{"compound": "CdHg2STe2", "space_group": "Imm2", "method": "GGA-PBEsol", "volume of the conventional unit cell (Z = 2) [Å³]": 372.7}
{"compound": "InAgB2C2", "space_group": "P-3m1", "method": "GGA-PBEsol", "unit cell volume [Å³]": 65.69, "number of atoms in the cell": 6, "volume per atom [Å³]": 10.95}
{"compound": "AsIO2F4", "space_group": "C2", "method": "r2SCAN+D4", "unit cell volume (16 atoms) [Å³]": 230.6}
{"compound": "fcc iridium", "space_group": "Fm-3m", "method": "revPBE", "volume of the unit cell (4 atoms) [Å³]": 58.48, "volume per atom [Å³]": 14.62}
{"compound": "InBN2", "space_group": "R-3m", "method": "PET-OMat-S (machine-learned potential)", "unit cell volume (hexagonal axes) [Å³]": 109.4, "number of formula units Z": 3, "volume per atom [Å³]": 9.120}
{"compound": "Ta2TiC3", "space_group": "Immm", "method": "GGA-PBE", "unit cell volume (Z = 2) [Å³]": 130.9}
{"compound": "Co2MoVP4", "space_group": "P-6m2", "method": "PW91", "unit cell volume [Å³]": 105.3, "number of formula units Z": 1}
{"compound": "silver indium telluride", "space_group": "P4/mmm", "method": "r²SCAN", "conventional cell volume (4 atoms) [Å³]": 109.1}
{"compound": "Ni9Al4Si12", "space_group": "F-43m", "method": "r²SCAN", "unit cell volume (Z = 4) [Å³]": 1289}
{"compound": "Ni3In2", "space_group": "Pnma", "method": "r²SCAN", "cell volume V (Z = 4) [Å³]": 297.8, "volume per atom [Å³]": 14.89}
{"compound": "PtNiCuRu", "space_group": "Pmmm", "method": "LDA", "conventional cell volume [Å³]": 49.41, "number of formula units Z": 1, "volume per atom [Å³]": 12.35}
{"compound": "Co6Ga5Ge", "space_group": "Cmmm", "method": "GGA-PBEsol", "unit cell volume (24 atoms) [Å³]": 276.2}
{"compound": "D022 tantalum trialuminide", "space_group": "I4/mmm", "method": "r2SCAN+D3", "conventional cell volume (Z = 2) [Å³]": 123.2}
{"compound": "TiWGe2Si2", "space_group": "C2", "method": "SevenNet-l3i5 (machine-learned potential)", "unit cell volume [Å³]": 179.9, "number of formula units Z": 2}
{"compound": "Y2Ag3Sn", "space_group": "Fmmm", "method": "r²SCAN", "volume of the unit cell (Z = 8) [Å³]": 1099, "volume per atom [Å³]": 22.90}
{"compound": "tetragonal Heusler Rh2FeSn", "method": "LAK", "cell volume V (8 atoms) [Å³]": 126.0, "volume per atom [Å³]": 15.75}
{"compound": "Ni2Sb", "space_group": "Pnma", "method": "r²SCAN", "cell volume [Å³]": 166.7, "number of atoms in the cell": 12}
{"compound": "Tb5Si3B", "space_group": "P6_3/mcm", "method": "r²SCAN", "conventional cell volume (18 atoms) [Å³]": 407.7}
{"compound": "Au2SnS2Se", "space_group": "Cmc2_1", "method": "BEEF-vdW", "remark": "doubtful: it relaxed to a cell whose proportions differ from the given one's by over 8%", "unit cell volume (Z = 4) [Å³]": 734.1, "volume per atom [Å³]": 30.59}
{"compound": "Hf2Ni2OsIr3", "space_group": "Cmmm", "method": "r²SCAN", "unit cell volume (Z = 2) [Å³]": 232.6, "volume per atom [Å³]": 14.54}
{"compound": "Y3ScHfZrO10", "space_group": "Cm", "method": "SevenNet-0 (machine-learned potential)", "cell volume V [Å³]": 493.8, "number of formula units Z": 2}
{"compound": "MnPdP", "space_group": "P4/nmm", "method": "r²SCAN", "cell volume V [Å³]": 79.91, "number of formula units Z": 2, "volume per atom [Å³]": 13.32}
{"compound": "ordered W0.5Mo0.5Te2", "space_group": "P-6m2", "method": "PBE+rVV10L", "conventional cell volume (6 atoms) [Å³]": 153.0}
{"compound": "AgHg2InSe4", "space_group": "I-42m", "method": "r2SCAN+rVV10", "unit-cell volume (16 atoms) [Å³]": 452.6, "volume per atom [Å³]": 28.29}